Computed values

According to r2SCAN, Sr2Ir3PtSb4 (space group P-4m2) has a unscreened plasma energy of free electrons of 4.10 eV, a least unscreened plasma energy over polarisations of 2.32 eV, a lowest plasmon of 15.26 eV, a plasmonic quality −ε1/ε2 at 633 nm of 0.40, a sunlight absorbed by an opaque piece of 43 % and a daylight through a 10 nm film of 43 %.
At the r2SCAN level, BaCo5P3 (space group Cmcm, orthorhombic) shows a shear modulus of 88 GPa and a Young's modulus of 221 GPa.
According to PBEsol, NiGeO3 (space group R-3) (R-3 order with 62% unlike pairs) (remark: not the ground state) has a transverse speed of sound in a polycrystal of 3.466 km/s and an elastic Debye temperature of 542.0 K.
According to r2SCAN, EuY2F8 (space group Cm, monoclinic) has an electron mass (at 11° from the normal to the ab plane) of 0.85 m_e, an electron mass (at 11° from a) of 0.94 m_e and an electron mass (along b) of 1.1 m_e.
At the r2SCAN level, Ti8AlC4 (space group I4/m, tetragonal) shows an elastic constant (C16) of 33.5 GPa.
According to r2SCAN, YScO2Se (space group P21/m, monoclinic) has a mean Bader basin volume (Y) of 13.4 Å³, a mean Bader basin volume (Sc) of 9.8 Å³, a mean Bader basin volume (O) of 13.5 Å³ and a mean Bader basin volume (Se) of 36.0 Å³.
According to r2SCAN+rVV10 with HSE06 band edges, trigonal SrMg2Sb2(0001) grown on TiO2(101) [P42/mnm], lattice match 3 has a valence offset (film less substrate) of 2.98 eV and a conduction offset (film less substrate) of 0.899 eV.
According to r2SCAN, La2Co2SiC (space group Immm, orthorhombic) has an elastic constant (C11) of 169 GPa, an elastic constant (C12) of 77.1 GPa, an elastic constant (C13) of 69.3 GPa, an elastic constant (C22) of 255 GPa, an elastic constant (C23) of 37.2 GPa and an elastic constant (C33) of 133 GPa.
According to r2SCAN+rVV10, SnPTe3 (space group Pc, monoclinic) has a bulk over shear modulus of 1.79, a longitudinal sound speed of 2.56 km/s, a transverse sound speed of 1.45 km/s, a mean sound speed of 1.61 km/s, a Debye temperature of 152 K and a minimum lattice thermal conductivity of 0.30 W/(m K).
According to r2SCAN, YPd5Ga2 (space group I4/mmm, tetragonal) has a resistivity times mean free path along worst axis of 37.5 ×10⁻¹⁶ Ω m².
At the SevenNet-0 (machine-learned potential) level, BaTaRuAs2 (space group I-4m2, tetragonal) shows a formation energy of -0.7 eV/atom.
According to r2SCAN, YNiB4 (space group I4/mmm, tetragonal) has a plasma energy of 2.8 eV, a root mean square Fermi speed of 0.33 ×10⁶ m/s, a states of both spins at Fermi level of 0.27 per eV per atom, an electron phonon coupling lambda of 0.27, a transport electron phonon coupling of 0.28 and a phonon energy below which half of the transport coupling lies of 45 meV.
At the PBEsol level, Rh7Zn (space group Fm-3m) shows a Poisson's ratio (Hill average) of 0.280, a longitudinal speed of sound in a polycrystal of 6.142 km/s, a transverse speed of sound in a polycrystal of 3.394 km/s and an elastic Debye temperature of 473.3 K.
At the r2SCAN+D3(BJ) level, ScLuO3 (space group P-6m2, hexagonal) shows a lowest optical phonon at the zone centre (negative if imaginary) of 148.1 cm⁻¹, a mean electronic relative permittivity of 3.576, a long-wavelength refractive index (mean over directions) of 1.891 and a birefringence (extraordinary less ordinary index) of 0.286.
At the r2SCAN level, EuPd2Al3 (space group P6/mmm) shows a permittivity at 633 nm (ε1) of -8.5 and a permittivity at 633 nm (ε2) of 12.
At the r2SCAN+rVV10 level, PtTe2O6F2 (space group P-3, trigonal) shows a lattice constant a of 5.679 Å, a lattice constant c of 5.584 Å, a density of 6.222 g/cm³ and a mean distance to the nearest neighbour of 1.935 Å.